Calculated properties

| Crystal | Space group | Case | Functional | Remark | Result |
|---|---|---|---|---|---|
| monoclinic KHf2Zr4As3Te6 | Cm | - | r2SCAN, from the Fermi surface | - | mean plasma frequency 3.09 eV |
| monoclinic CaAgHgScO4 | P2/m | - | r2SCAN meta-GGA | - | D_calc 6.26 g cm⁻³; ΔE vs. competing phases 29 meV per atom; cohesion energy 4.78 eV/atom |
| monoclinic KLiPaSe3 | P2_1/m | - | r2SCAN+rVV10 | - | atomic volume 29 Å3/atom |
| tetragonal rutile SnO2 | - | C_O | PBE0 | C_O(+6) may not be converged; C_O(+4) may not be converged; the host may rearrange around C_O(+4); the host may rearrange around C_O(+6) | (+4/+6) transition level above the valence band 1.52 eV |
| monoclinic AgMg2InS4 | Cm | - | r2SCAN meta-GGA | - | κ_L along the highest-κ direction at room temperature (r2SCAN, BTE) 2.55 W/m·K; r2SCAN-BTE orientationally averaged lattice thermal conductivity at room temperature in the isotopically pure limit 1.83 W/m·K; four-phonon contribution to the total scattering rate of heat-carrying phonons at room temperature (BTE, r2SCAN) 27.6 %; MFP below which phonons contribute 50% of κ_lat at room temperature (r²SCAN, BTE) 6.7 nm; a-axis lattice thermal conductivity at room temperature (r2SCAN, phonon BTE) 1.27 W/m·K; r2SCAN lattice thermal conductivity κ_L in the b direction at room temperature from the phonon Boltzmann equation 2.55 W/m·K |
| ThSi2-type YSi2 | I41/amd | - | OFR2 | - | electronic density of states near the Fermi level (within about 0.4 eV) 0.449 states/eV per atom |
| monoclinic Ta2Nb7 | C2/m | under 4 GPa pressure | HSE12s | - | electronic density of states near the Fermi level (within about 0.2 eV) 1.161 states/eV per atom |
| tetragonal Cu5Zn2Al (100) surface | I4/mmm | film thickness 5.6 Å | HSE06 hybrid DFT | - | computed bandgap energy 0.0 eV |
| tetragonal PdPt2 (001) surface | I4/mmm | terminated by half a layer of Pd over Pt | r2SCAN meta-GGA | - | Δz of surface Pd (positive away from the slab center) -0.20 Å |
| MgZnW2N4 | P-3m1 | - | r2SCAN meta-GGA | - | effective mass of electrons 0.59 m_e |
| orthorhombic Sr2CdAs2 | Cmc2_1 | - | r2SCAN+rVV10 | - | spontaneous electric polarisation (P_s) 11.7 μC cm⁻²; switching energy barrier ΔE (upper limit) 79.3 meV per atom; upper bound on the polar well depth 79.3 meV per atom; upper bound on the theoretical polarization switching field 64.5 MV/cm; nonpolar reference energy per atom above the polar state 79.3 meV per atom |
| monoclinic Ni5(PO4)2(P2O7)2 | P2_1/c | - | r2SCAN+U | - | K_0 64 GPa |